Simulation summary

Sr2Pd3ZnSn4 in P-4m2 by r²SCAN → occupation n_4d per Pd atom 9.4, Pd 4d-band center vs. E_F (occupied states) -3.25 eV, occupation n_3d per Zn atom 10, Zn 3d-band center vs. E_F (occupied states) -7.50 eV, occupation n_5s per Sn atom 1.5, Sn 5s-band center vs. E_F (occupied states) -7.48 eV
CuAsTeO6 in P-31c by r2SCAN+U → occupation n_3d per Cu atom 9.9, Cu 3d-band center vs. E_F (occupied states) -0.73 eV, occupation n_4s per As atom 0.7, As 4s-band center vs. E_F (occupied states) -11.99 eV, occupation n_4p per As atom 1.2, As 4p-band center vs. E_F (occupied states) -7.83 eV
YSc2InO in P4/mmm by r²SCAN → occupation n_5p per In atom 2.7, In 5p-band center vs. E_F (occupied states) -2.32 eV, occupation n_2p per O atom 4.9, O 2p-band center vs. E_F (occupied states) -6.85 eV
C11H9CdN7O4 in P-1 by r2SCAN+rVV10 → occupation n_2p per N atom 3.0, occupied N 2p band centre relative to the VBM -5.13 eV, occupation n_1s per H atom 0.7, occupied H 1s band centre relative to the VBM -6.50 eV